First-principles data

formula & symmetry & functional & unit cell volume [Å³] & number of atoms in the cell \\
\hline
TiNbS3Se & P3m1, no. 156 & LDA & 111.6 & 6 \\
Ga5BP6 & Pmm2, no. 25 & r2SCAN+D3(BJ)-ATM & 221.6 & 12 \\